Simulation summary

ordered Li$_{2}$Hg$_{0.25}$Cd$_{0.75}$Cl$_{4}$ (space group Pm, monoclinic) was studied in r2SCAN+rVV10, where its atomic volume equals 20.4 Å3/atom.
Within r2SCAN, CsCo$_{4}$S$_{4}$I (space group Cmmm, orthorhombic) is found to have a theoretical density of 4.57 g cm⁻³, an E$_{coh}$ of 3.89 eV/atom and a N(E$_{F}$) of 0.411 per eV per atom.